Computed values

Calculations on AlB₂P₃ in Cmcm with rev-vdW-DF2 yield a unit-cell volume of 417.2 Å³, a number of formula units Z of 4 and a volume per atom of 17.39 Å³.

With PBEsol, we obtain for Cu₂F₈PSr in P1̄ a cell volume V of 171.3 Å³, a number of atoms in the cell of 12 and a volume per atom of 14.28 Å³.

Calculations on CGaHf₂ in P6₃/mmc with r²SCAN yield a conventional cell volume (8 atoms) of 129.7 Å³.

With MACE-MPA-0 (machine-learned potential), we obtain for CaCoNi2Ga4 in R-3m a cell volume V (hexagonal axes, 24 atoms) of 382.8 Å³.

With HSE06, we obtain for As₄CdSi₂Zn in I4̄ a unit-cell volume of 365.0 Å³ and a number of formula units Z of 2.

With GFN1-xTB (tight binding), we obtain for As₄Ga₅Sb in Imm2 a unit-cell volume of 500.2 Å³ and a number of formula units Z of 2.

Calculations on monoclinic FeO₄P with r2SCAN+U yield a unit cell volume (Z = 4) of 332.9 Å³.

With HSE06, we obtain for PbS₆Sn₅ in C2/m a unit cell volume (Z = 2) of 592.4 Å³ and a volume per atom of 24.69 Å³.

Calculations on Ge₂Zr in Cmcm with r²SCAN yield a conventional cell volume (Z = 4) of 219.1 Å³.

Calculations on Al₂Ca₅Sr₂ in Cmce with r²SCAN yield a volume of the unit cell (36 atoms) of 1458 Å³.

Calculations on Sr4SbAsBr2 in P21/m with PET-OMat-S (machine-learned potential) yield a unit-cell volume of 577.9 Å³ and a number of formula units Z of 2.

With PBEsol, we obtain for CeNiSi in P63/mmc a cell volume of 108.1 Å³ and a number of formula units Z of 2.

With MACE-MPA-0 (machine-learned potential), we obtain for double perovskite Ba₂HoO₆Sb (remark: not the ground state) a cell volume of 613.2 Å³, a number of atoms in the cell of 40 and a volume per atom of 15.33 Å³.

With r2SCAN+D3(BJ), we obtain for Mg₆O₈Ti in Fm3̄m a volume of the conventional unit cell (Z = 4) of 590.0 Å³.

With LDA, we obtain for CuIrMo₆ in P4/mmm a unit cell volume of 114.8 Å³, a number of formula units Z of 1 and a volume per atom of 14.34 Å³.

With vdW-DF-cx, we obtain for HgMgNa₂ in P6₃/mmc a unit-cell volume of 201.5 Å³ and a number of formula units Z of 2.

Calculations on CrCs₃O₈ in I4̄2m with PBEsol yield a unit cell volume (Z = 2) of 423.8 Å³.

Calculations on Ga7PAs6 in R3m with r²SCAN yield a conventional cell volume (hexagonal axes, 42 atoms) of 939.8 Å³ and a volume per atom of 22.38 Å³.

With PBE, we obtain for cubic CaMoO₃ a unit cell volume (5 atoms) of 61.94 Å³ and a volume per atom of 12.39 Å³.

With r²SCAN, we obtain for Ca₂Cu₇Zn in P4̄m2 a unit cell volume (10 atoms) of 163.6 Å³ and a volume per atom of 16.36 Å³.

Calculations on Ti3Pd5 in P4/mmm with r²SCAN yield a cell volume (8 atoms) of 122.8 Å³.

With PBE, we obtain for GeSiN2O in Cm a unit-cell volume of 131.9 Å³ and a number of formula units Z of 2.

With SevenNet-l3i5 (machine-learned potential), we obtain for C₂GaSnZr₄ in P6̄m2 a unit cell volume (Z = 1) of 141.5 Å³.

With PBEsol, we obtain for Al₃CuPt in Imm2 a volume of the unit cell of 142.8 Å³ and a number of atoms in the cell of 10.